First-principles data

## PdNi2S4 [I4_1/amd], Mn-for-Ni substitution (MnNi), 1 in 8
MACE-MPA-0 (machine-learned potential) results
substitution energy: -0.77 eV